Simulation summary

Formula  Symmetry  System  Theory  Remark  γ_surf [J m⁻²]  experiment
NdInO3 (neodymium indium oxide)  P63cm, hexagonal  (10-10) facet  r2SCAN+rVV10  -  1.3  -
Zn3Hf2O7  Cmc21, orthorhombic  (111) facet  DFT (r2SCAN)  -  1.3  -
Ti3Pd2  P4/mmm, tetragonal  (110) facet  DFT (r2SCAN)  -  1.8  -
Sc2CoSiGe  C2/m, monoclinic  (010) facet, t_film = 7.8 Å  GAM  doubtful: it includes the strain energy of another functional's geometry  2.1  -
CsSb2F7  C2/c, monoclinic  (100) facet, terminated by a half-occupied layer of F, with SbF beneath  DFT (r2SCAN)  -  0.2  -
MgFeIr2  Fm-3m, cubic  (331) facet  DFT (r2SCAN)  -  2.4  -
Na2AuBi2  C2/m, monoclinic  (10-1) facet  DFT (r2SCAN)  -  0.3  -
BeAl2C2  P-4m2, tetragonal  (201) facet  DFT (r2SCAN)  -  1.9  -
MnP-type PtGe  Pnma  (001) surface, ending in Ge over Pt  DFT (r2SCAN)  -  1.1  -
Sr11P6O2  Ibam  (411) surface  DFT (r2SCAN)  -  0.6  -
Hf4Ge7MoF32  Pm, monoclinic  (101) facet  r2SCAN+rVV10  -  0.2  -
Co21Ga2B6  Fm-3m, cubic  (100) facet  DFT (r2SCAN)  -  2.4  -
ω-zirconium  P6/mmm, hexagonal  (21-31) facet  DFT (r2SCAN)  -  1.9  Zr (α (hcp), P63/mmc): mean surface energy = 1.9 J/m²
LaIrNi2  R3m, rhombohedral  (11-20) facet, t_film = 8.4 Å  HISS+SOC  doubtful: it includes the strain energy of another functional's geometry  1.7  -
Cu3SiTe4  I-42m  (001) surface  r2SCAN+rVV10  -  0.5  -
Zr2Ga  P63/mmc, hexagonal  (10-10) facet, t_film = 16.7 Å  PET-OMat-S (machine-learned potential)  -  1.8  -